Computed values

Ca2Zn2SeTe3 (space group Cm) | PET-MAD-S 1.6 (machine-learned potential) | lowest zone-center optical phonon frequency (negative if imaginary) 32.35 1/cm
Fe2Co3Pd3 (space group P3m1) | DFT-PBEsol | lowest zone-center optical phonon frequency (negative if imaginary) -67.30 1/cm
Al2Y (space group P6/mmm), -1% equibiaxial strain in (0001) | DFT-r2SCAN | lowest zone-center optical phonon frequency (negative if imaginary) 160.0 1/cm
TiTaN2 (space group Cmc21) | DFT-PBEsol | lowest zone-center optical phonon frequency (negative if imaginary) 160.8 1/cm | EPC constant λ 0.406 | electronic mean free path at T = 300 K 4.232 nm